Computed values

Cs₃AuTe₂ [No. 167] | r2SCAN+rVV10 | V_zz(Cs) 6.00 ×10²¹ V/m² | electric field gradient asymmetry η at the cesium nucleus 0.48 | absolute value of the nuclear quadrupole coupling constant of cesium 0.498 MHz | max. NQR freq. (Cs) 0.104 MHz | V_zz(Te) 33.1 ×10²¹ V/m² | electric field gradient asymmetry η at the tellurium nucleus 0.00
Y₁₂Fe₂In₃ [No. 139] | DFT-r2SCAN | V_zz(Fe) -3.28 ×10²¹ V/m² | electric field gradient asymmetry η at the iron nucleus 0.41
Sc₃Zr₂Zn [No. 123] | DFT-r2SCAN | V_zz(Zr) -0.94 ×10²¹ V/m² | electric field gradient asymmetry η at the zirconium nucleus 0.00 | absolute value of the nuclear quadrupole coupling constant of zirconium 4.02 MHz | max. NQR freq. (Zr) 1.21 MHz | V_zz(Zn) -2.03 ×10²¹ V/m² | electric field gradient asymmetry η at the zinc nucleus 0.00
C₁₂H₈AgN₂O₄ [No. 14] | r2SCAN+rVV10 | V_zz(Ag) 5.01 ×10²¹ V/m² | electric field gradient asymmetry η at the silver nucleus 0.83 | V_zz(N) -5.19 ×10²¹ V/m² | electric field gradient asymmetry η at the nitrogen nucleus 0.15 | absolute value of the nuclear quadrupole coupling constant of nitrogen 2.57 MHz | max. NQR freq. (N) 2.02 MHz
C10H10F4N3NbO [Cc] | r2SCAN+rVV10 | V_zz(Nb) 5.02 ×10²¹ V/m² | electric field gradient asymmetry η at the niobium nucleus 0.80 | absolute value of the nuclear quadrupole coupling constant of niobium 38.9 MHz | max. NQR freq. (Nb) 6.13 MHz | V_zz(O) -0.87 ×10²¹ V/m² | electric field gradient asymmetry η at the oxygen nucleus 0.68
TlRhF₄ [No. 15] | DFT-r2SCAN | V_zz(Tl) -5.84 ×10²¹ V/m² | electric field gradient asymmetry η at the thallium nucleus 0.68 | V_zz(Rh) -8.97 ×10²¹ V/m² | electric field gradient asymmetry η at the rhodium nucleus 0.09
MnV₂Se₄ [No. 12] | DFT-r2SCAN | V_zz(Mn) -1.67 ×10²¹ V/m² | electric field gradient asymmetry η at the manganese nucleus 0.28 | absolute value of the nuclear quadrupole coupling constant of manganese 13.3 MHz | max. NQR freq. (Mn) 3.93 MHz | V_zz(V) 2.97 ×10²¹ V/m² | electric field gradient asymmetry η at the vanadium nucleus 0.15
SrCa3Ni [P-1] | r2SCAN+rVV10 | V_zz(Sr) -3.75 ×10²¹ V/m² | electric field gradient asymmetry η at the strontium nucleus 0.32 | absolute value of the nuclear quadrupole coupling constant of strontium 27.7 MHz | max. NQR freq. (Sr) 4.58 MHz | V_zz(Ni) -1.52 ×10²¹ V/m² | electric field gradient asymmetry η at the nickel nucleus 0.86
YIr₄In [No. 216] | DFT-r2SCAN | V_zz(Y) 0.00 ×10²¹ V/m² | V_zz(In) 0.00 ×10²¹ V/m²
Hf2WO4(PO4)2 [Pbcn] | DFT-r2SCAN | V_zz(Hf) -11.6 ×10²¹ V/m² | electric field gradient asymmetry η at the hafnium nucleus 0.27 | absolute value of the nuclear quadrupole coupling constant of hafnium 947 MHz | max. NQR freq. (Hf) 202 MHz | V_zz(W) 3.86 ×10²¹ V/m² | electric field gradient asymmetry η at the tungsten nucleus 0.40
Cu₁₂Ga₃Al [No. 123] | DFT-r2SCAN | V_zz(Al) 0.01 ×10²¹ V/m²
FeMoO₄Cl [No. 129] | r2SCAN+U | V_zz(O) 4.55 ×10²¹ V/m² | electric field gradient asymmetry η at the oxygen nucleus 0.30 | absolute value of the nuclear quadrupole coupling constant of oxygen 2.82 MHz | max. NQR freq. (O) 0.831 MHz | V_zz(Cl) 12.4 ×10²¹ V/m² | electric field gradient asymmetry η at the chlorine nucleus 0.00
RbPaWO₆ [No. 74] | DFT-r2SCAN | V_zz(Rb) 0.35 ×10²¹ V/m² | electric field gradient asymmetry η at the rubidium nucleus 0.66 | absolute value of the nuclear quadrupole coupling constant of rubidium 1.14 MHz | max. NQR freq. (Rb) 0.607 MHz | V_zz(Pa) 15.2 ×10²¹ V/m² | electric field gradient asymmetry η at the protactinium nucleus 0.17
V₂CuAl [No. 123] | DFT-r2SCAN | V_zz(V) -0.79 ×10²¹ V/m² | electric field gradient asymmetry η at the vanadium nucleus 0.19 | absolute value of the nuclear quadrupole coupling constant of vanadium 0.990 MHz | max. NQR freq. (V) 0.211 MHz | V_zz(Cu) -5.33 ×10²¹ V/m² | electric field gradient asymmetry η at the copper nucleus 0.00
Ba₂YNbO₆ (BYNO) [No. 201] | DFT-r2SCAN | V_zz(Y) 0.00 ×10²¹ V/m² | V_zz(Nb) 0.00 ×10²¹ V/m² | V_zz(O) -1.16 ×10²¹ V/m² | electric field gradient asymmetry η at the oxygen nucleus 0.03 | absolute value of the nuclear quadrupole coupling constant of oxygen 0.721 MHz | max. NQR freq. (O) 0.216 MHz
Mg₂Pd₈Al [No. 12] | DFT-r2SCAN | V_zz(Mg) -0.42 ×10²¹ V/m² | electric field gradient asymmetry η at the magnesium nucleus 0.18 | absolute value of the nuclear quadrupole coupling constant of magnesium 2.00 MHz | max. NQR freq. (Mg) 0.596 MHz | V_zz(Al) -0.95 ×10²¹ V/m² | electric field gradient asymmetry η at the aluminum nucleus 0.94
PbMnCr₂O₈ [No. 12] | r2SCAN+U | V_zz(Cr) 0.98 ×10²¹ V/m² | electric field gradient asymmetry η at the chromium nucleus 0.08 | absolute value of the nuclear quadrupole coupling constant of chromium 3.54 MHz | max. NQR freq. (Cr) 1.77 MHz
Rb₂BeSnTe₄ [No. 70] | r2SCAN+rVV10 | V_zz(Rb) 2.59 ×10²¹ V/m² | electric field gradient asymmetry η at the rubidium nucleus 0.62 | absolute value of the nuclear quadrupole coupling constant of rubidium 8.37 MHz | max. NQR freq. (Rb) 4.45 MHz | V_zz(Be) -0.076 ×10²¹ V/m² | electric field gradient asymmetry η at the beryllium nucleus 0.74
Y3Ti3Rh9Si2 [P-62m] | DFT-r2SCAN | V_zz(Y) 4.18 ×10²¹ V/m² | electric field gradient asymmetry η at the yttrium nucleus 0.06 | V_zz(Ti) -1.65 ×10²¹ V/m² | electric field gradient asymmetry η at the titanium nucleus 0.80 | absolute value of the nuclear quadrupole coupling constant of titanium 9.83 MHz | max. NQR freq. (Ti) 1.96 MHz
CaY₂Ga₆ [No. 191] | DFT-r2SCAN | V_zz(Ga) 1.78 ×10²¹ V/m² | electric field gradient asymmetry η at the gallium nucleus 0.14 | absolute value of the nuclear quadrupole coupling constant of gallium 7.34 MHz | max. NQR freq. (Ga) 3.68 MHz
LaNiRhZn [No. 160] | DFT-r2SCAN | V_zz(La) -9.01 ×10²¹ V/m² | electric field gradient asymmetry η at the lanthanum nucleus 0.00 | absolute value of the nuclear quadrupole coupling constant of lanthanum 44.9 MHz | max. NQR freq. (La) 9.62 MHz | V_zz(Ni) 5.78 ×10²¹ V/m² | electric field gradient asymmetry η at the nickel nucleus 0.00
Rb₂Ag₂SrBr₆ [No. 12] | r2SCAN+rVV10 | V_zz(Rb) -0.90 ×10²¹ V/m² | electric field gradient asymmetry η at the rubidium nucleus 0.45 | absolute value of the nuclear quadrupole coupling constant of rubidium 2.91 MHz | max. NQR freq. (Rb) 1.51 MHz | V_zz(Ag) 12.1 ×10²¹ V/m² | electric field gradient asymmetry η at the silver nucleus 0.56
Ba2OIF [Cmme] | r2SCAN+rVV10 | V_zz(Ba) 11.3 ×10²¹ V/m² | electric field gradient asymmetry η at the barium nucleus 0.03 | absolute value of the nuclear quadrupole coupling constant of barium 64.5 MHz | max. NQR freq. (Ba) 32.3 MHz | V_zz(O) 0.98 ×10²¹ V/m² | electric field gradient asymmetry η at the oxygen nucleus 0.78
KTl₅Br₆ [No. 12] | r2SCAN+rVV10 | V_zz(K) 0.13 ×10²¹ V/m² | electric field gradient asymmetry η at the potassium nucleus 0.02 | absolute value of the nuclear quadrupole coupling constant of potassium 0.189 MHz | max. NQR freq. (K) 0.095 MHz
Rb2Ag(CO3)2 [C2/m] | DFT-r2SCAN | V_zz(C) 2.86 ×10²¹ V/m² | electric field gradient asymmetry η at the carbon nucleus 0.42
Sr₂NiAl₄Ge₂ [No. 139] | DFT-r2SCAN | V_zz(Sr) 3.04 ×10²¹ V/m² | electric field gradient asymmetry η at the strontium nucleus 0.00 | absolute value of the nuclear quadrupole coupling constant of strontium 22.4 MHz | max. NQR freq. (Sr) 3.74 MHz | V_zz(Ni) -0.60 ×10²¹ V/m² | electric field gradient asymmetry η at the nickel nucleus 0.00
Rb₂GaAlTe₄ [No. 70] | r2SCAN+rVV10 | V_zz(Rb) 2.27 ×10²¹ V/m² | electric field gradient asymmetry η at the rubidium nucleus 0.86 | absolute value of the nuclear quadrupole coupling constant of rubidium 7.32 MHz | max. NQR freq. (Rb) 4.08 MHz | V_zz(Ga) -0.51 ×10²¹ V/m² | electric field gradient asymmetry η at the gallium nucleus 0.27
Mg₃Cu₄Ga₂ [No. 12] | DFT-r2SCAN | V_zz(Ga) 12.0 ×10²¹ V/m² | electric field gradient asymmetry η at the gallium nucleus 0.35 | absolute value of the nuclear quadrupole coupling constant of gallium 49.4 MHz | max. NQR freq. (Ga) 25.2 MHz
D023 Pd₃In | DFT-r2SCAN | V_zz(In) -0.59 ×10²¹ V/m² | electric field gradient asymmetry η at the indium nucleus 0.00 | absolute value of the nuclear quadrupole coupling constant of indium 11.0 MHz | max. NQR freq. (In) 1.84 MHz
Fr₂SrTa₂O₇ [No. 139] | DFT-r2SCAN | V_zz(Ta) -25.3 ×10²¹ V/m² | electric field gradient asymmetry η at the tantalum nucleus 0.00 | absolute value of the nuclear quadrupole coupling constant of tantalum 1938 MHz | max. NQR freq. (Ta) 415 MHz
Ni₄CuAl₅ [No. 123] | DFT-r2SCAN | V_zz(Cu) -0.25 ×10²¹ V/m² | electric field gradient asymmetry η at the copper nucleus 0.00 | absolute value of the nuclear quadrupole coupling constant of copper 1.31 MHz | max. NQR freq. (Cu) 0.655 MHz
MgPd5Au6 [Immm] | DFT-r2SCAN | V_zz(Mg) 0.44 ×10²¹ V/m² | electric field gradient asymmetry η at the magnesium nucleus 0.41 | absolute value of the nuclear quadrupole coupling constant of magnesium 2.10 MHz | max. NQR freq. (Mg) 0.612 MHz